Hf2Al (space group P63/mmc) by DFT-LDA -> unit-cell volume (Z = 2) 112.6 Å³
monoclinic YNiO(PO4) (space group P21/c, #14) by r²SCAN+U+rVV10 -> unit-cell volume 387.8 Å³, number of formula units Z 4
monoclinic Li4Sr3Si2N6 (space group C2/m, #12) by PBE0 -> unit-cell volume 378.6 Å³, number of atoms in the cell 30, volume per atom 12.62 Å³
tetragonal Li4La3SbO8 (space group I4mm, #107) by DFT (r2SCAN) -> unit-cell volume (32 atoms) 451.8 Å³
tetragonal Sr2TiTaO6 (space group P4/mmm, #123) by WC -> unit-cell volume 124.5 Å³, number of formula units Z 1
trigonal WPtSe4 (space group P3m1, #156) by r²SCAN+rVV10 -> unit-cell volume 130.3 Å³, number of formula units Z 1
Ba3Mg2Zn (space group P4/mmm) by PET-OMAD-S (machine-learned potential) -> unit-cell volume 218.8 Å³, number of formula units Z 1, volume per atom 36.47 Å³
orthorhombic HfSnO4 (space group Cmmm, #65) by DFT (r2SCAN) -> unit-cell volume (Z = 2) 147.2 Å³, volume per atom 12.27 Å³